Formula	Symmetry	Case	Method	Remark	Result
Lu6UO12	R-3	-	PBEsol+U+D3(BJ)-ATM	doubtful	m<sub>h</sub>* (harmonic average over directions) 2.392 mₑ
TaPtS2Se2	P3m1	neutral Ta vacancy, 24-atom cell	vdW-DF3-opt2	-	electronic density of states near the Fermi level (within about 0.4 eV) 0.324 states/eV per atom
W2Ru7Pt	P3m1	-	SevenNet-0 (machine-learned potential)	-	second-order elastic constant C<sub>44</sub> 31.84 GPa; Voigt-Reuss-Hill Poisson ratio ν<sub>VRH</sub> 0.439; longitudinal sound velocity v<sub>l</sub> (polycrystalline) 4.885 km s⁻¹; transverse acoustic velocity v<sub>T</sub> in polycrystalline form 1.617 km s⁻¹; θ<sub>D</sub> from the mean sound velocity 223.6 K
KVS2O8	C2/m	-	rMGGAC	-	total magnetic moment per atom 0.17 Bohr magnetons per atom
SnS2	R-3m	+1.5% uniaxial strain along [1-100]	rVV10	-	E<sub>strain</sub> 1.633 meV/atom; uniaxial tensile stress (negative in compression) 1.467 GPa
HfNbTe4	P-3m1	-	r2SCAN+rVV10	-	D(E<sub>F</sub>) with spin-orbit interaction 0.40 per eV per atom
Cs<sub>6</sub>H<sub>4</sub>IBr	#12	-	r2SCAN	-	average electron effective mass 0.52 mₑ
SrPd3Cu2	P6/mmm	-	LDA+SOC	-	electronic density of states near the Fermi level (within about 0.2 eV) 0.469 states/eV per atom
AlCrTaO6	P42nm	-	r2SCAN+U	-	first-order pressure coefficient of the electronic gap 5.9 meV/GPa; computed volumetric deformation potential of the energy gap -1.45 eV; computed dE_g^dir/d ln V -1.66 eV; relative change in magnetic moment per unit volumetric strain, (dM/M)/(dV/V) 0.78; K 245 GPa
Cs2CeCl6	Fm-3m	-	r2SCAN+rVV10	-	energy separation between the two highest valence bands 0.00 eV
In<sub>2</sub>AuSb	#38	-	HSE06	-	computed energy band gap 0.00 eV
Li2H4TeO6	C2/m	-	HSE06	-	computed min. direct gap 4.99 eV
monoclinic wolframite scandium niobate	-	wavelength: 193	HSE06 with independent particles, at long wavelengths	-	long-wavelength refractive index (HSE06-IPA) 2.10; zero-frequency IPA birefringence from the HSE06 band structure 0.099
TiWGe	#62	-	r2SCAN	-	unscreened free-carrier plasma energy ħω_p 3.31 eV; smallest eigenvalue of the unscreened plasma frequency tensor 2.83 eV; energy of the lowest plasmon mode 20.77 eV; fraction of incident sunlight absorbed by an opaque specimen 44 %; light transmittance τ<sub>v</sub> of a 10 nm layer 20 %; hyperbolic window width 0.00 eV
CsMnI<sub>3</sub> (cesium manganese iodide)	#194	(10-11)-oriented surface, terminated by half a layer of I, with Mn beneath, from the bulk band edges	r2SCAN+U+rVV10	-	surface EA 3.37 eV
K<sub>3</sub>Ho<sub>3</sub>PaS<sub>8</sub>	#166	-	r2SCAN+rVV10 shifted to the HSE06 gap	-	n(0) 2.11; high-frequency dielectric constant ε<sub>∞</sub> 4.43; n(589 nm) 2.23; Δn(λ → ∞) 0.142; optical birefringence at 589 nm 0.239; direct absorption onset at α = 1 μm⁻¹ 2.02 eV
PdCr2Se4	Fd-3m	-	r2SCAN	-	CIELAB lightness 65; CIELAB a* -4; CIELAB b* (+ yellow, − blue) -1; CIELAB chroma C* 4
Ca2Ag2Si	C2/c	-	r2SCAN	-	product of resistivity and electron mean free path along the least favourable axis 62.0 ×10⁻¹⁶ Ω m²
ordered Na<sub>0.5</sub>Li<sub>0.5</sub>C<sub>6</sub>	#71	-	PBEsol	-	logarithmic average phonon frequency ω<sub>log</sub> 84.9 meV; London penetration depth λ<sub>L</sub> in the clean limit 43 nm; superconducting coherence length in the clean limit 1044 nm; superconducting gap anisotropy on the Fermi surface 24 %; twice the first moment of the Eliashberg function α²F(ω) 6400 meV²
Y<sub>6</sub>Ge<sub>2</sub>As<sub>3</sub>Se	#12	-	r2SCAN	-	formation enthalpy -1.57 eV atom⁻¹
SnSiGeO<sub>6</sub>	#1	biaxially strained by +1.6% in the (010) plane	HSE06@PBE	-	computed E<sub>g</sub>^dir 4.979 eV
Al<sub>4</sub>CO<sub>4</sub> (aluminum tetraoxycarbide)	#36	biaxially strained by -1% in the (001) plane	HSE06	doubtful	m<sub>h</sub>* (harmonic average over directions) 5.214 mₑ
SrIr<sub>2</sub>GaGe	#129	-	r2SCAN	-	average Bader charge of Sr 1.41 e; average Bader charge of Ir -1.10 e; average Bader charge of Ga 0.50 e; average Bader charge of Ge 0.29 e
Cs<sub>3</sub>Pu<sub>3</sub>SbSe<sub>8</sub>	#166	-	r2SCAN+rVV10	-	Pu 6d PDOS at E<sub>F</sub> (states/eV/Pu atom) 0.041; Pu 5f PDOS at E<sub>F</sub> (states/eV/Pu atom) 3.05; Sb 5s PDOS at E<sub>F</sub> (states/eV/Sb atom) 0.024; Sb 5p PDOS at E<sub>F</sub> (states/eV/Sb atom) 0.003; Se 4p PDOS at E<sub>F</sub> (states/eV/Se atom) 0.049
K<sub>2</sub>FeCl<sub>2</sub>F<sub>2</sub>	#12	-	r2SCAN+U	-	average Bader charge of K 0.88 e; average Bader charge of Fe 1.46 e; average Bader charge of Cl -0.79 e; average Bader charge of F -0.82 e
ordered ZrGe<sub>0.75</sub>Si<sub>0.25</sub>	#6	-	r2SCAN	-	Zr 4d PDOS at E<sub>F</sub> (states/eV/Zr atom) 0.29; Ge 4s PDOS at E<sub>F</sub> (states/eV/Ge atom) 0.005; Ge 4p PDOS at E<sub>F</sub> (states/eV/Ge atom) 0.050; Si 3p PDOS at E<sub>F</sub> (states/eV/Si atom) 0.053
LiNO2·H2O	P21/c	-	r2SCAN+rVV10	-	single-layer thickness (outermost atoms, center to center) 5.81 angstrom; centre-to-centre layer separation in the crystal 7.01 angstrom; minimum interlayer atom–atom distance 1.73 angstrom
α-iron trifluoride	-	-	Meep, on r2SCAN+U with the gap of HSE06	-	polarization extinction ratio (PER) of the wire grid at 248 nm 0.1 dB; pass-axis transmittance of the wire grid at 248 nm 99 %
Gd<sub>2</sub>MnSbO<sub>7</sub>	#74	-	r2SCAN+U	-	Mn atomic magnetic moment μ(Mn) 3.44 μ_B
Sr<sub>3</sub>Fe<sub>2</sub>PbO<sub>9</sub>	#164	-	r2SCAN	-	mean atomic volume 12.5 A^3/atom
LaAuS<sub>2</sub>	#58	-	r2SCAN	-	frequency of the lowest Γ-point optical mode (negative values denote imaginary frequencies) 36.54 cm-1; Tr(κ<sub>L</sub>)/3 at 300 K 2.158 W/m·K; isotopically pure lattice thermal conductivity κ<sub>pure</sub> at 300 K, averaged over x, y and z 2.162 W/m·K
Hg<sub>2</sub>(AsO<sub>4</sub>)F	#15	substitutional Gd on the Hg site (Gd<sub>Hg</sub>), Wyckoff site 8f, x = 0.05, y = 0.25, z = 0.49	HSE06	4f levels left out	(0/+1) defect level above the top of the valence band 2.18 eV; (0/+1) defect level below the bottom of the conduction band 0.03 eV